Calculated properties

According to r2SCAN+U+rVV10, RbKMnCl4 (P2_1/m) has a shortest Mn–Cl distance of 2.35 Å, a shortest K–Cl distance of 3.14 Å and a shortest Rb–Cl distance of 3.23 Å.

At the HSE06 level, Ba4Ge3O10 (I4/mmm) (uniaxial strain ε = +0.75% along [110]) shows a lowest optical phonon frequency at Γ (imaginary shown as negative) of 65.57 1/cm.

According to HSE06, ScVO3 (Pnma) has a volume of 10.3 Å3/atom.

According to r2SCAN, Ta2NbMo3 (P4/mmm) has a shortest Nb–Mo distance of 2.78 Å and a shortest Ta–Mo distance of 2.78 Å.

According to r2SCAN, SrZrO3 (P4/mbm) has an ε_inf of 4.24, an ionic part of the relative permittivity of 114, an optical refractive index of 2.06, a birefringence of 0.014, a sub-bandgap reflectance of 0.120 and an electronic part of the polarisability (α_el) of 8.65 Å³ per formula unit.

At the r2SCAN+rVV10 level, Al4HfZrN4 (P2/m) shows a density of states N(E) averaged over approximately E_F ± 0.4 eV of 0.273 states/eV per atom.

According to r2SCAN+rVV10, Cs3TlMg2I8 (P-3m1) has an average QTAIM charge of Cs of 0.86 e, an average QTAIM charge of Tl of 0.58 e, an average QTAIM charge of Mg of 1.65 e and an average QTAIM charge of I of -0.81 e.

According to TPSS, PdAuAgIn (Pmmm) has a density of states N(E) averaged over approximately E_F ± 0.2 eV of 0.405 states/eV per atom and a mean magnitude of the group velocity on the Fermi surface of 7.630 10⁵ m/s.

According to MS0, Pb substituting for Cu in Cu2HgSiS2Te2 (C2) (1 in 8) (remark: doubtful: it includes the strain energy of another functional's geometry) has an energy of substitution of 1.00 eV.

At the r2SCAN+rVV10 level, ordered MoSe0.5S1.5 (P3m1) shows a pressure shift rate of the highest-frequency vibrational mode of 2.6 cm-1/GPa, a −d ln ω_max/d ln V of 0.23, a minimum mode Grüneisen parameter γ_min (ω ≥ 50 cm-1) of 0.23 and a B_0 of 41 GPa.

At the r2SCAN with HSE06 band edges level, interstitial O in Sm(SeO3)Cl (Pnma) (remark: further charges may be stable; 4f levels left out) shows an E(-1/-2) - E_VBM of 3.00 eV and an E_CBM - E(-1/-2) of 3.04 eV.

At the r2SCAN level, Al6N5As (R3) ((0001) in-plane biaxial strain of -0.5%) shows a calculated direct gap E_g,dir of 2.811 eV.

At the r2SCAN level, Sc2RhPtGa4 (Amm2) shows a heat of formation of -0.88 eV per atom.

According to PBEsol, MgAuAl (Cmcm) has a density of states N(E) averaged over approximately E_F ± 0.2 eV of 0.293 states/eV per atom, a direction-averaged Drude plasma frequency of 6.267 eV and a (ρλ)_avg over directions of 11.96 10⁻¹⁶ Ω m².

At the r2SCAN+rVV10 with HSE06 band edges level, Pnma FeB(110) on Fm-3m PbS(100) (remark: this method failed a lab check: a barrier's change between two metals on one substrate) shows a p-type SBH of 0.36 eV.

According to r2SCAN+rVV10 with HSE06 band edges, Im-3m W(110) on Pnma GeS(100), fit 2 (remark: this method failed a lab check: a barrier's change between two metals on one substrate) has an n-type SBH of 0.587 eV and a p-type SBH of 1.10 eV.